Compound, Space group, Theory, Result
Li2LuScO4, P21/m, r2SCAN meta-GGA, unit cell volume 174.7 Å³; number of atoms in the cell 16
rhombohedral InGaPAs, "R3m, rhombohedral", DFT (PBE), cell volume V (hexagonal axes) 603.5 Å³; number of formula units Z 6
rhombohedral TiB4, "R-3m, rhombohedral", r2SCAN meta-GGA, "unit-cell volume (hexagonal axes, Z = 3) 125.2 Å³"
tetragonal BaPbHf2O6, "P4/mmm, tetragonal", revPBE, volume of the unit cell (10 atoms) 149.3 Å³
orthorhombic V6Al2C, "Immm, orthorhombic", HSE06 hybrid DFT, volume of the unit cell (Z = 2) 228.3 Å³; volume per atom 12.68 Å³
cubic GaTaO4, "F-43m, cubic", MACE-MPA-0+D3(BJ) (machine-learned potential), unit cell volume 612.7 Å³; number of formula units Z 4
trigonal Li2BaO2, "P-3m1, trigonal", rigid-ion Morse (force field), cell volume 65.34 Å³; number of formula units Z 1
Cu3TaSe2STe, Cm, r2SCAN meta-GGA, cell volume (Z = 2) 370.1 Å³; volume per atom 23.13 Å³
tetragonal TlLa5Te4, "I4/m, tetragonal", r2SCAN+rVV10, cell volume 682.4 Å³; number of formula units Z 2
chalcopyrite BeGeAs2, -, HSE06 hybrid DFT, unit cell volume (16 atoms) 314.5 Å³; volume per atom 19.66 Å³
orthorhombic PtSi, -, PET-OMAD-S (machine-learned potential), unit cell volume (Z = 4) 118.9 Å³
tetragonal RbCaSb, "P4/nmm, tetragonal", DFT (PBEsol), cell volume V (Z = 2) 238.0 Å³; volume per atom 39.67 Å³
cubic NiCuTe, "F-43m, cubic", DFT (PBEsol), volume of the conventional unit cell (12 atoms) 193.6 Å³
monoclinic Cd4HgS4Te, "Cm, monoclinic", DFT (PBEsol), unit cell volume (20 atoms) 531.9 Å³; volume per atom 26.60 Å³
1T-SnSe2, -, DFT-LDA, volume of the conventional unit cell 74.08 Å³; number of atoms in the cell 3
monoclinic Cd3Hg3Se2S4, "Cm, monoclinic", PET-OMAD-S (machine-learned potential), volume of the conventional unit cell 626.7 Å³; number of formula units Z 2